DFT results

Rb3AgCd2F9 (P-3m1) by r²SCAN -> average spin moment m_s per Ag site including the moments it induces 1 Bohr magnetons